First-principles data

1. Ba2MgAlSi2 (Ibam): DFT (r2SCAN) absolute value of the nuclear quadrupole coupling constant of magnesium 1.61 MHz, highest pure quadrupole resonance frequency of magnesium 0.452 MHz, zz component of the Al electric-field-gradient tensor in its principal axis system 0.71 ×10²¹ V/m², (V_xx − V_yy)/V_zz at the Al site 0.98, absolute value of the nuclear quadrupole coupling constant of aluminum 2.51 MHz, highest pure quadrupole resonance frequency of aluminum 0.666 MHz
2. Sr3InP3 (Cmce): hybrid DFT (HSE06) calculated minimum direct band gap 1.43 eV, calculated band gap with SOC 1.43 eV
3. Ba1 Mg5 Si3 (Cmcm), temp. 600 K: DFT (r2SCAN) upper cut-off frequency enclosing 50% of the integrated spectral thermal conductivity κ(ω) 58 1/cm, upper cut-off frequency enclosing 90% of the integrated spectral thermal conductivity κ(ω) 232 1/cm
4. Cl6 Cs2 Na1 Pu1 (I4/m): r²SCAN+U energy above the hull (EAH) 0.0 meV/atom, theoretical density 3.82 g cm⁻³